According to DFT-PBEsol, LaY$_3$S$_4$ in Pm-3m, cubic has an E$_{form}$ of -2.13 eV per atom.
At the r²SCAN+rVV10 level, LiCuBr4 in P-1 shows an E$_{form}$ of -0.69 eV per atom.
At the r²SCAN, of the electrons alone, at long wavelengths level, PbHfF$_6$ in R-3, rhombohedral shows a refraction index of 1.470 and a birefringence δ of 0.006.
At the DFT (r2SCAN) level, perovskite PrGaO$_3$ shows an E$_{form}$ of -2.91 eV per atom.
According to DFT-PBEsol, KNaH2 in R-3m (carriers: electrons, per-atom: 0.1) has a superconducting critical temperature T$_c$ with 0.1 extra electrons per atom of 4.3 K, a superconducting T$_c$ from an anisotropic calculation with 0.1 excess electrons/atom of 6.3 K, an EPC constant λ for n-type doping of 0.1 electrons/atom of 0.52 and an ω$_{log}$ at an electron doping of 0.1 e/atom of 33 meV.
Measurements on unstrained ZnAl2O4 (Fd-3m) find a thermal conductivity of 27.3 W/(m K) (ceramic, 97.0% dense, xenon flash). At the DFT-PBEsol level, ZnAl$_2$O$_4$ spinel (under uniaxial strain of +2.4% in the [001] direction) shows a lowest optical phonon frequency at Γ (imaginary shown as negative) of 183.6 1/cm, a mean κ$_{lat}$ (T = 300 K) of 25.72 W/(m·K), a κ$_L$ perpendicular to c at 300 K of 26.06 W/(m·K), a c-axis phonon thermal conductivity κ$_{ph}$ at T = 300 K of 25.04 W/(m·K) and an orientation-averaged phonon thermal conductivity at 300 K for isotopically pure material of 26.38 W/(m·K).
At the Stillinger-Weber (force field) level, ordered Cd$_{0.5}$Hg$_{0.5}$S$_{0.5}$Se$_{0.5}$ in P3m1, trigonal (remark: without LO-TO splitting) shows a maximum zone-center phonon frequency (no LO-TO splitting) of 344 1/cm.
According to DFT-PBEsol, ordered Cd$_{0.5}$Zn$_{0.5}$Se$_{0.5}$Te$_{0.5}$ in R3m, rhombohedral (using the HgZnSeTe cell parameters) has a mean nearest-neighbor separation of 2.596 Å and an average distance from the Cd site to its 4 nearest neighbors of 2.719 Å.
According to hybrid DFT (HSE06), NaZnP in P2$_1$3, cubic has a calculated minimum vertical gap between the valence and conduction bands of 2.31 eV.
According to DFT (r2SCAN), RhPtTi$_2$ in P4/mmm, tetragonal has an E$_{form}$ of -0.84 eV per atom.
According to the Bethe-Salpeter equation (on r²SCAN's bands), CsPdBr$_3$ in Immm, orthorhombic has a lowest singlet exciton binding energy from the Bethe–Salpeter equation of 1.625 eV and a singlet–triplet energy gap ΔE$_{ST}$ of 512.7 meV.
According to DFT (r2SCAN), NaRuB2O6 in #4 has a volumetric mass density of 3.48 g cm⁻³ and a cohesion energy of 5.65 eV per atom.
According to PET-OMAD-S (machine-learned potential), zircon-type LuVO$_4$ in I4$_1$/amd, tetragonal has a lowest optical phonon frequency at Γ (imaginary shown as negative) of 88.95 1/cm.
At the PW91 level, NiAs-type ScTe in P6$_3$/mmc, hexagonal shows a θ$_D$ from the mean sound velocity of 273.5 K.
According to r²SCAN+rVV10, Hf$_2$BTe MAX phase has a volumetric mass density of 11.11 g cm⁻³, a cohesion energy of 6.43 eV per atom and a Fermi-level density of states of 0.467 per eV per atom.
According to GW (G₀W₀@PBE), KH in Fm-3m (on the lattice of RbH) has a calculated direct gap E$_g$,dir of 5.983 eV.
According to DFT (r2SCAN), Na4ZnPCl3 in P63/mmc has a volumetric mass density of 2.53 g cm⁻³, a signed distance to the hull of all other phases (positive above) of 4 meV atom⁻¹ and a cohesion energy of 3.03 eV per atom.
At the DFT-PBEsol level, ordered Sc$_{0.25}$Ga$_{0.25}$Al$_{0.5}$N in P4mm, tetragonal (+2% strain along the [001] axis, no transverse cell relaxation) shows an energy relative to the unstrained structure of 3.951 meV atom⁻¹ and a σ$_{uniaxial}$ (tensile > 0) of 6.788 GPa.
At the DFT-PBEsol level, MoP in I41md shows a density of states N(E) averaged over approximately E$_F$ ± 0.2 eV of 0.593 states/eV per atom, a Fermi-surface average of v$_F$ of 4.082 10⁵ m/s, a G$_H$ of 121.0 GPa, a Hill-averaged Young's modulus of 310.8 GPa, a C$_{11}$ of 407.1 GPa and a C$_{12}$ of 179.4 GPa.
In experiments on K2PdCl6 (Fm-3m), the formation enthalpy is -1187 kJ/mol, or -1.367 eV/atom (single crystal, 298 K). At the DFT-PBE level, K2PdCl6 in I4/m shows an E$_{form}$ of -1.20 eV per atom.
According to DFT (r2SCAN), AgCrS2 in R-3m has a volumetric mass density of 4.78 g cm⁻³ and a cohesion energy of 3.81 eV per atom.
At the HSEsol level, ordered Hf$_{0.25}$Ti$_{0.75}$N in P4/mmm, tetragonal shows a calculated VBM–CBM gap of 0.00 eV.
When unstrained SiO2 (stishovite, P42/mnm) is measured, a = 4.18, c = 2.67 Å (298 K) and the density is 4.28 g/cm³ (calculated from X-ray cell). At the DFT-PBEsol level, stishovite (SiO2) in P42/mnm (+2% uniaxial strain along [100]) shows a unit-cell edge length c of 2.667 Å, a volumetric mass density of 4.220 g cm⁻³, a mean nearest-neighbor separation of 1.762 Å, a shortest bond length from Si to its first coordination sphere of 1.762 Å, a maximum distance from Si to its first-shell neighbors of 1.827 Å and an avg. transverse strain ε$_T$ of -0.544 %.
At the the Bethe-Salpeter equation (on r²SCAN's bands) level, SrV2O6 in C2/m (gap: HSE06) shows a lowest singlet exciton binding energy from the Bethe–Salpeter equation of 2.187 eV, a splitting between the lowest singlet and the lowest bright exciton of 411 meV, a total oscillator strength density of the lowest-lying bright exciton of 0.13 per nm³, a first bright exciton's oscillator strength in its most strongly absorbed polarisation of 0.4 per nm³ and a singlet–triplet energy gap ΔE$_{ST}$ of 170.2 meV.